Computed values

| formula | symmetry | functional | result |
|---|---|---|---|
| TaV3Ru6 | P21/m | DFT-r2SCAN | unit cell volume 278.6 Å³; number of atoms in the cell 20; volume per atom 13.93 Å³ |
| NbNi₃Si₂ | C2/m | DFT-r2SCAN | unit cell volume (Z = 6) 446.0 Å³ |
| Ga₄AlPAs₄ | R3m | GFN1-xTB (tight binding) | unit cell volume (hexagonal axes) 697.6 Å³; number of formula units Z 3 |
| Mg₅Sc₁₀Zr₂Te₂₁Se₃ | P3m1 | r²SCAN+rVV10 | unit cell volume 1260 Å³; number of formula units Z 1 |
| PaOs3B | P-6m2 | DFT-r2SCAN | unit cell volume (Z = 1) 75.55 Å³ |
| Rb4La4Ta6ReSbO28 | P1 | r²SCANh | unit cell volume (Z = 1) 668.8 Å³ |
| IrPtGeSi | Pmn2₁ | DFT-PBEsol | unit cell volume 120.6 Å³; number of formula units Z 2 |
| corundum-type Mg₄Ta₂O₉ | - | rVV10 | unit cell volume 333.9 Å³; number of formula units Z 2; volume per atom 11.13 Å³ |
| Ti₅Ga₄ | P6₃/mcm | DFT-r2SCAN | unit cell volume 288.0 Å³; number of atoms in the cell 18 |
| double perovskite Ba₂YSbO₆ | - | DFT-r2SCAN | unit cell volume 599.8 Å³; number of formula units Z 4; volume per atom 14.99 Å³ |
| Al₃Cu₇ | Cm | DFT-PBEsol | unit cell volume (20 atoms) 247.4 Å³ |
| RuIr3 | Pmmm | vdW-DF-cx | unit cell volume (Z = 1) 55.95 Å³ |
| BiAsF₆ | R3 | vdW-DF-cx | unit cell volume (hexagonal axes, Z = 3) 437.0 Å³ |
| PbZrO3 | Amm2 | DFT-r2SCAN | unit cell volume 146.9 Å³; number of atoms in the cell 10 |
| Zr₂Ge | I4/mcm | DFT-r2SCAN | unit cell volume 240.5 Å³; number of atoms in the cell 12; volume per atom 20.04 Å³ |
| ScZrBi | P4/nmm | DFT-PBEsol | unit cell volume (Z = 2) 141.6 Å³ |